First-principles data

formula & space group & case & functional & lowest optical phonon at the zone centre (negative if imaginary) [cm⁻¹] \\
\hline
Pb$_3$V$_2$NbMg$_6$ & No. 12 & at the lattice parameters of Mg$_6$Ti$_2$NbPb$_3$ & r2SCAN & 68.62 \\